Computed values

With PET-OMATPES (a learned potential that was trained on r²SCAN), at its own relaxed structure and not DFT's, we obtain for Th₇Rh₃ (P6₃mc) a unit cell volume (Z = 2) of 547.0 Å³. Calculations on RbTl₂CuO₂ (Pnnm) with r²SCAN+rVV10 yield a unit cell volume of 278.9 Å³, a number of formula units Z of 2 and a volume per atom of 23.24 Å³. Calculations on GeSi₃O₈ (P4̄) with PET-MAD-S 1.6 (machine-learned potential) yield a unit cell volume (12 atoms) of 181.5 Å³. Calculations on C1b MnNiSb with r²SCAN+rVV10 yield a unit cell volume (12 atoms) of 201.7 Å³. With r²SCAN+rVV10, we obtain for TaWS3Te (P3m1) a unit cell volume (Z = 1) of 122.9 Å³ and a volume per atom of 20.49 Å³. Calculations on VCr₂Pd₉ (P4/mmm) with r2SCAN meta-GGA yield a unit cell volume (12 atoms) of 176.5 Å³. With PET-OMAD-S (machine-learned potential), we obtain for Ti₄Al₂CN (P3̄m1) a unit cell volume (8 atoms) of 105.9 Å³. Calculations on ZrSn2GeO8 (I-4) with DFT (PBEsol) yield a unit cell volume of 261.7 Å³ and a number of formula units Z of 2. With HSE06 hybrid DFT, we obtain for VAlO₂ (R3̄m) (remark: doubtful: the cells may be in different spin or electronic states, so their differences needn't come from the stated change) a unit cell volume (hexagonal axes, 12 atoms) of 123.5 Å³. With DFT-LDA, we obtain for ZrIr₂Li (P4/mmm) a unit cell volume of 58.09 Å³ and a number of atoms in the cell of 4. With r2SCAN meta-GGA, we obtain for Sc₃Ni₂ (P3̄m1) a unit cell volume (5 atoms) of 91.25 Å³ and a volume per atom of 18.25 Å³. Calculations on CaTiAs2 (R-3m) with r2SCAN meta-GGA yield a unit cell volume (hexagonal axes, Z = 3) of 253.9 Å³.